First-principles data

Crystal	Symmetry	Functional	Result
VCoGe	F-43m, no. 216	r2SCAN	energy above hull 0.0 meV/atom; cohesive energy 4.80 eV/atom; density 7.41 g/cm³
Hg6STe5	P3m1	r2SCAN	energy of formation -0.16 eV per atom